Calculated properties

compound, symmetry, theory, result
Be₂(SO₄)F₂, #121, r²SCAN, cell volume (36 atoms) 532.8 Å³; volume per atom 14.80 Å³
L10 TiAl, -, LDA, unit-cell volume 30.71 Å³; number of atoms in the cell 2
Sr₂GaSbO₆, #123, PBE, unit-cell volume 128.5 Å³; number of atoms in the cell 10
Cd3Hg2S5, R3m, Stillinger-Weber (force field), "conventional cell volume (hexagonal axes, 30 atoms) 748.6 Å³"
lanthanum iron germanide (LaFeGe₃), #107, r²SCAN, unit cell volume (10 atoms) 192.3 Å³; volume per atom 19.23 Å³
C10H11N3O3, P-1, r2SCAN+rVV10, unit-cell volume (Z = 2) 483.3 Å³; volume per atom 8.950 Å³
Cu2ZnSiSe4, I-42m, r²SCAN, volume of the unit cell (Z = 2) 337.9 Å³
zinc oxide (ZnO), -, PBE, unit-cell volume (4 atoms) 49.60 Å³
CuInSiSe₄, #5, r²SCAN, unit cell volume (14 atoms) 352.9 Å³; volume per atom 25.20 Å³
Ba-Ni-Zn compound Ba₂NiZn₂, #166, r²SCAN, "unit-cell volume (hexagonal axes, Z = 3) 453.0 Å³; volume per atom 30.20 Å³"
Sc3Ga5BAl3N12, P31m, PET-OMat-S (machine-learned potential), unit cell volume 278.6 Å³; number of atoms in the cell 24; volume per atom 11.61 Å³
K-Ba-Bi compound KBaBi, #194, HSE06, unit-cell volume 245.8 Å³; number of atoms in the cell 6
Fe₂CuCo₂NiGa₂, #115, SevenNet-l3i5 (machine-learned potential), unit-cell volume (8 atoms) 95.13 Å³
Pd4S, P-421c, PBEsol, unit cell volume 144.3 Å³; number of formula units Z 2
Sr-Cu-Al compound SrCuAl, #12, r²SCAN, cell volume 292.3 Å³; number of atoms in the cell 12; volume per atom 24.36 Å³
lithium magnesium molybdenum oxide (Li₃Mg₂MoO₆), #12, r2SCAN+U, cell volume V 222.2 Å³; number of formula units Z 2
Cu5Si2S, P-1, r²SCAN, unit-cell volume 1150 Å³; number of atoms in the cell 80; volume per atom 14.37 Å³
Hg₂SeTe, #156, LDA, volume of the conventional unit cell 371.9 Å³; number of formula units Z 3
BaZr(BO₃)₂, #148, HSE06, volume of the conventional unit cell (hexagonal axes) 395.7 Å³; number of atoms in the cell 30
sodium iron oxide (Na₄FeO₅), #85, r2SCAN+U, cell volume 241.0 Å³; number of atoms in the cell 20; volume per atom 12.05 Å³
Sn3AsTe2, P-3m1, r2SCAN+rVV10, unit-cell volume 170.5 Å³; number of formula units Z 1
Mo-Ga compound Mo₂Ga₅, #127, r²SCAN, volume of the conventional unit cell 221.9 Å³; number of formula units Z 2
lutetium aluminum hydride (LuAlH₆), #166, rev-vdW-DF2, "unit cell volume (hexagonal axes, 24 atoms) 191.7 Å³"
magnesium cobalt boride (Mg₂CoB₂), #55, r²SCAN, unit-cell volume (Z = 2) 114.8 Å³; volume per atom 11.48 Å³